As$_4$Ca$_3$In$_2$ (No. 58) was studied in r²SCAN+rVV10, where its electron band mass equals 0.13 m0. Cd$_2$PbS$_3$ (No. 156) (on the lattice of PbCd2Se3) was studied in PBEsol0, where its calculated electronic band gap equals 2.46 eV. ZrVZn4 (F-43m) was studied in r2SCAN, where its B$_0$ equals 116 GPa. Cu$_4$Ti$_3$ (No. 139) was studied in EAM (force field) (remark: doubtful: it relaxed to a cell whose proportions differ from the given one's by over 8%; without LO-TO splitting), where its highest Γ-point phonon frequency equals 275 cm^-1. Ag$_{10}$Al$_2$Ca (No. 69) was studied in r2SCAN, where its mean atoms-in-molecules (AIM) charge on Ca equals 1.46 e, its mean atoms-in-molecules (AIM) charge on Ag equals -0.34 e and its mean atoms-in-molecules (AIM) charge on Al equals 0.97 e. Within r2SCAN, Al$_4$AuLa$_2$Pd$_3$ (No. 115) is found to have a plasma frequency ω$_p$ of 4.34 eV, a √⟨v_F²⟩ of 4.50 ×10⁵ m/s, a figure of merit ρ$_{0λ}$ of 12.3 ×10⁻¹⁶ Ω m², a minimum plasma frequency of 3.11 eV, a maximum plasma frequency of 4.84 eV and a ρλ product along the best axis of 9.70 ×10⁻¹⁶ Ω m². Within HSE06, AsCaCuF (No. 129) is found to have a V/N of 16.6 Å3/atom. ZnSc₂LaN (P4/mmm) was studied in HISS, where its calculated electronic band gap equals 0.00 eV.